| compound | space group | functional | remark | result |
|---|---|---|---|---|
| SbAsO4 | C2/c | r2SCAN+D4 | - | total magnetic moment 0.00 μB/formula unit |
| Zn2InTaO6 | R3 | DFT-HSE06 | - | total spin moment 0.00 μB per formula unit |
| Au2(SeO3)2(SeO4) | Cmc21 | r2SCAN+D4 | - | net moment 0.00 μB per formula unit |
| TiTa6Fe6 | R-3m | DFT-r2SCAN | - | net magnetic moment per formula unit 0.00 μB |
| MnCo2PdNi4 | P-4m2 | DFT-r2SCAN | doubtful: the cell isn't fully relaxed; another spin order may be lower | total magnetic moment per formula unit 10.55 μB |
| Sc2S3 (scandium(III) sulfide) | Pbcn | r2SCAN+rVV10 | - | magnetic moment per formula unit 0.00 μB |
| VCu3 | P63/mmc | DFT (LDA) | - | net moment 0.00 μB per formula unit |
| Tl6RuO6 | R-3 | DFT-r2SCAN | - | magnetic moment per formula unit 2.00 μB |